DFT results

The boron vacancy (VB) in yttrium metaborate (Ibam) (site 4b at 0.5 0 0.25) was studied in HSE06 hybrid DFT (remark: further charges may be stable), where its trap level E_t − E_v (3+/+) equals 0.29 eV, its trap depth E_c − E_t (3+/+) equals 6.64 eV, its trap level E_t − E_v (+/0) equals 1.38 eV, its trap depth E_c − E_t (+/0) equals 5.55 eV, its trap level E_t − E_v (0/-) equals 1.81 eV and its trap depth E_c − E_t (0/-) equals 5.12 eV. A tantalum interstitial (Ta(i)) in sinoite (disilicon dinitride oxide) was studied in r2SCAN with HSE06 band edges (remark: further charges may be stable), where its trap level E_t − E_v (2-/3-) equals 5.68 eV and its trap depth E_c − E_t (2-/3-) equals 0.92 eV. Within r2SCAN with HSE06 band edges, nitrogen-site silicon (SiN) in Hf2(CN2)N2 (P-3m1) (site 2c at 0 0 0.15) (remark: further charges may be stable) is found to have a trap level E_t − E_v (3+/+) of 1.11 eV, a trap depth E_c − E_t (3+/+) of 2.43 eV, a trap level E_t − E_v (+/0) of 2.05 eV, a trap depth E_c − E_t (+/0) of 1.50 eV, a trap level E_t − E_v (0/-) of 2.19 eV and a trap depth E_c − E_t (0/-) of 1.36 eV. Tellurium-site nitrogen (NTe) in Al2TeSe2 (I41md) was studied in r2SCAN+rVV10 with HSE06 band edges, where its trap level E_t − E_v (0/-) equals 1.05 eV and its trap depth E_c − E_t (0/-) equals 2.23 eV. Within r2SCAN meta-GGA, N on O's site next to Si on Ge's site in rutile GeO2 (P42/mnm) is found to have a trap level E_t − E_v (0/-) of 1.60 eV. Within r2SCAN with HSE06 band edges, bismuth-site tin (SnBi) in Bi6MgO8(SO4)2 (C2) (site 4c at 0.15 0.51 0.65) is found to have a trap level E_t − E_v (+/0) of 1.39 eV, a trap depth E_c − E_t (+/0) of 2.92 eV, a trap level E_t − E_v (0/-) of 2.00 eV and a trap depth E_c − E_t (0/-) of 2.30 eV. The selenium vacancy (VSe) in Cd3Te2Se (Cc) was studied in DD-RSH-CAM, where its trap level E_t − E_v (2+/0) equals 1.07 eV and its trap depth E_c − E_t (2+/0) equals 0.80 eV. Within HSE06 hybrid DFT, the niobium vacancy (VNb) in indium niobate (C2/m) is found to have a trap level E_t − E_v (0/-) of 2.07 eV, a trap depth E_c − E_t (0/-) of 2.98 eV, a trap level E_t − E_v (-/2-) of 2.75 eV and a trap depth E_c − E_t (-/2-) of 2.31 eV. Indium-site magnesium (MgIn) in ZB indium arsenide was studied in HSE06 hybrid DFT, where its trap level E_t − E_v (0/-) equals 0.02 eV and its trap depth E_c − E_t (0/-) equals 0.40 eV. Within DD-RSH-CAM, the selenium vacancy (VSe) in defect chalcopyrite HgAl2Se4 (I-4) is found to have a trap level E_t − E_v (2+/0) of 1.53 eV, a trap depth E_c − E_t (2+/0) of 1.37 eV, a trap level E_t − E_v (0/-) of 2.50 eV and a trap depth E_c − E_t (0/-) of 0.40 eV. Antisite zirconium on the magnesium sublattice (ZrMg) in Mg6ZrO8 (Fm-3m) was studied in DD-RSH-CAM (remark: The perfect crystal gains by a distortion that a defect or a carrier set off in another calculation, so it is probably unstable at 0 K, and these numbers are for the undistorted form), where its trap level E_t − E_v (2+/+) equals 5.98 eV, its trap depth E_c − E_t (2+/+) equals 2.14 eV, its trap level E_t − E_v (+/0) equals 6.43 eV, its trap depth E_c − E_t (+/0) equals 1.70 eV, its trap level E_t − E_v (0/-) equals 6.97 eV and its trap depth E_c − E_t (0/-) equals 1.16 eV. Lithium-site sodium (NaLi) in lithium oxide (Fm-3m) was studied in r2SCAN with HSE06 band edges, where its trap level E_t − E_v (+/0) equals 0.73 eV and its trap depth E_c − E_t (+/0) equals 5.92 eV. Within r2SCAN with HSE06 band edges, F vacancy in BaZnAsF (P4/nmm) is found to have a trap level E_t − E_v (+/0) of 0.99 eV and a trap depth E_c − E_t (+/0) of 0.01 eV. Within HSE06 hybrid DFT, the nitrogen vacancy (VN) in GaAl2N3 (Cc) (site 4a at 0.37 0.41 0.12) is found to have a trap level E_t − E_v (0/-) of 4.01 eV and a trap depth E_c − E_t (0/-) of 0.55 eV. Titanium-site cerium (CeTi) in amorphous Ti–O (33.3 at.% Ti and 66.7 at.% O) (mean over sites) was studied in HSE06 hybrid DFT (remark: this method failed its lab check; a learned potential made the glass), where its trap level E_t − E_v (+/0) equals 1.03 eV, its trap depth E_c − E_t (+/0) equals 3.22 eV, its trap level E_t − E_v (0/-) equals 3.03 eV and its trap depth E_c − E_t (0/-) equals 1.21 eV. Strontium-site lithium (LiSr) in Sr2CuGaO3S (P4/nmm) (site 2c at 0.25 0.25 0.18) was studied in r2SCAN with HSE06 band edges, where its trap level E_t − E_v (0/-) equals 0.10 eV and its trap depth E_c − E_t (0/-) equals 1.96 eV. Within r2SCAN with HSE06 band edges, sodium-site praseodymium (PrNa) in sodium arsenide (P63/mmc) (site 4f at 1/3 2/3 0.58) (remark: further charges may be stable; 4f levels left out) is found to have a trap level E_t − E_v (2+/+) of 0.70 eV, a trap depth E_c − E_t (2+/+) of 0.04 eV, a trap level E_t − E_v (+/0) of 0.73 eV and a trap depth E_c − E_t (+/0) of 0.01 eV. Within HSE06 hybrid DFT, a hydrogen interstitial (H(i)) in PtSi3As2 (P1) is found to have a trap level E_t − E_v (+/0) of 0.76 eV and a trap depth E_c − E_t (+/0) of 0.00 eV. Within DD-RSH-CAM, Cr on Al's site in Al7BN8 (Cm) (site 4b at 0.34 0.24 0.17) is found to have a trap level E_t − E_v (3+/2+) of 0.04 eV, a trap depth E_c − E_t (3+/2+) of 5.92 eV, a trap level E_t − E_v (2+/+) of 0.98 eV, a trap depth E_c − E_t (2+/+) of 4.98 eV, a trap level E_t − E_v (+/0) of 2.10 eV and a trap depth E_c − E_t (+/0) of 3.86 eV. Interstitial Mo in Cu2MoSe4 (P-42m) was studied in r2SCAN+rVV10 with HSE06 band edges, where its trap level E_t − E_v (2+/+) equals 0.17 eV, its trap depth E_c − E_t (2+/+) equals 1.18 eV, its trap level E_t − E_v (+/0) equals 0.82 eV and its trap depth E_c − E_t (+/0) equals 0.54 eV. Molybdenum-site niobium (NbMo) in strontium magnesium molybdate (I4/m) was studied in r2SCAN with HSE06 band edges, where its trap level E_t − E_v (0/-) equals 0.92 eV and its trap depth E_c − E_t (0/-) equals 2.62 eV. Within r2SCAN+rVV10 with HSE06 band edges, the sulfur vacancy (VS) in CdI2-type hafnium disulfide (remark: further charges may be stable) is found to have a trap level E_t − E_v (2+/+) of 1.76 eV, a trap depth E_c − E_t (2+/+) of 0.09 eV, a trap level E_t − E_v (+/0) of 1.83 eV and a trap depth E_c − E_t (+/0) of 0.02 eV. Within HSE06 hybrid DFT, the germanium vacancy (VGe) in lanthanum borogermanate stillwellite (P31) (remark: further charges may be stable) is found to have a trap level E_t − E_v (2+/+) of 1.74 eV, a trap depth E_c − E_t (2+/+) of 4.35 eV, a trap level E_t − E_v (+/0) of 1.80 eV, a trap depth E_c − E_t (+/0) of 4.29 eV, a trap level E_t − E_v (0/2-) of 2.41 eV and a trap depth E_c − E_t (0/2-) of 3.69 eV. Within DD-RSH-CAM, interstitial S in ZrOS (P213) is found to have a trap level E_t − E_v (2+/0) of 0.89 eV, a trap depth E_c − E_t (2+/0) of 2.95 eV, a trap level E_t − E_v (0/2-) of 3.17 eV and a trap depth E_c − E_t (0/2-) of 0.67 eV.